DFT results

r²SCAN+U gives Sr8AlV3O16 (space group C2/m) (remark: the magnetic order is undecided) a total spin moment of 2.00 μB/formula unit.
DFT (PBEsol) predicts that La₂ThPb (space group No. 123) has a total spin moment of 0.00 μB/formula unit.
r²SCAN+rVV10 gives AlB2-type ThNi₂ a total spin moment of 0.00 μB/formula unit.
DFT (r2SCAN) predicts that Y2Mg2In (space group R-3m) has a total spin moment of 0.00 μB/formula unit.
DFT (r2SCAN) gives Cs₂PtHg (space group No. 160) a total spin moment of 0.00 μB/formula unit.
vdW-DF3-opt2 predicts that Li(NH₃)NO₃ (space group No. 1) has a total spin moment of 0.00 μB/formula unit.
WC predicts that Y₂Co₅P₂ (space group No. 123) (remark: another spin order may be lower) has a total spin moment of 0.56 μB/formula unit.
hybrid DFT (HSE06) gives SrAgGeTaO₆ (space group No. 129) a total spin moment of 0.00 μB/formula unit.
r²SCAN+U gives RbFe(SeO₃)₂ (space group No. 186) a total spin moment of 0.00 μB/formula unit.
r²SCAN+U gives NiGeO4 (space group I41md) a total spin moment of 0.00 μB/formula unit.
DFT (r2SCAN) gives AgIr(SO₄)₂ (space group No. 12) a total spin moment of 0.00 μB/formula unit.
DFT (r2SCAN) predicts that HfTeS (space group No. 164) has a total spin moment of 0.00 μB/formula unit.
r²SCAN+rVV10 gives YZnPO (space group No. 166) a total spin moment of 0.00 μB/formula unit.
r²SCAN+rVV10 predicts that LiHfPtGa (space group No. 216) has a total spin moment of 0.00 μB/formula unit.
hybrid DFT (HSE06) predicts that NaGdO₂ (space group No. 166) (remark: other calculations of this phase find no net moment) has a total spin moment of 7.0 μB/formula unit.
r²SCAN+rVV10 gives Lu3SbSe6 (space group C2/c) a total spin moment of 0.00 μB/formula unit.
DFT (r2SCAN) gives PuScB₄ (space group No. 191) a total spin moment of 0.00 μB/formula unit.
r²SCAN+rVV10 gives Y₃Ge₆N₁₁ (space group No. 100) a total spin moment of 0.00 μB/formula unit.
DFT (r2SCAN) predicts that Sr₂₁Eu₂O₂₄ (space group No. 10) (remark: the magnetic order is undecided) has a total spin moment of 12.00 μB/formula unit.
DFT (r2SCAN) gives β-NaSn a total spin moment of 0.00 μB/formula unit.
hybrid DFT (HSE06) predicts that CaCu₃HfTc₃O₁₂ (space group No. 148) has a total spin moment of 6.0 μB/formula unit.
r²SCAN+rVV10 predicts that half-Heusler LuPtSb has a total spin moment of 0.00 μB/formula unit.
DFT (r2SCAN) predicts that Ba₃Zn₂Sb₄ (space group No. 12) has a total spin moment of 0.00 μB/formula unit.
hybrid DFT (HSE06) predicts that Ca₂MnI₆ (space group No. 148) (remark: other calculations of this phase find no net moment) has a total spin moment of 5.00 μB/formula unit.
DFT (r2SCAN) predicts that CaIr3BeB (space group P-6m2) has a total spin moment of 0.00 μB/formula unit.
DFT (r2SCAN) predicts that LiSn₂As₂ (space group No. 166) has a total spin moment of 0.00 μB/formula unit.
DFT-LDA gives Tl3VO4 (space group I-43m) a total spin moment of 0.00 μB/formula unit.
DFT (r2SCAN) gives WOs₃ (space group No. 194) a total spin moment of 0.00 μB/formula unit.
DFT (r2SCAN) gives NaLu₂AuO₄ (space group No. 164) a total spin moment of 0.00 μB/formula unit.
DFT (PBEsol) gives Y2MgCrC2N2 (space group P63/mmc) a total spin moment of 0.00 μB/formula unit.
DFT (r2SCAN) gives Ni₆Ge₂Si (space group No. 189) a total spin moment of 0.00 μB/formula unit.
r²SCAN+rVV10 predicts that Sc₃In₂Te₆ (space group No. 12) has a total spin moment of 0.00 μB/formula unit.